| Formula | Space group | System | Method | Result |
|---|---|---|---|---|
| Mg$_3$Pd$_7$P$_4$ | C2/m | - | r²SCAN | colour CIELAB (L*) 72; colour CIELAB (a*) 4; colour CIELAB (b*) 1; colour CIELAB (C*) 4 |
| pyroxene CaZnGe$_2$O$_6$ | - | N$_{O}$ center, crystallographic site 8f, atomic coordinates (0.14, 0.03, 0.02) | HSE | transition level above valence band (+3/+2) 0.13 eV; transition level below conduction band (+3/+2) 4.37 eV; transition level above valence band (0/-1) 1.71 eV; transition level below conduction band (0/-1) 2.79 eV |